Computed values

Crystal	Symmetry	Case	Method	Result
YScO3	Ibca	interstitial H, in the growth that favours it most	r2SCAN with HSE06 band edges	defect formation energy at the valence band maximum (q = +1) -2.19 eV; defect formation energy at the valence band maximum (q = -1) 4.97 eV
Ca$_{2}$HfZrO$_{6}$	P2$_{1}$/c	Hf vacancy defect, optimal growth conditions for forming the defect	r2SCAN with HSE06 band edges	defect formation energy at the valence band maximum (q = -4) 14.41 eV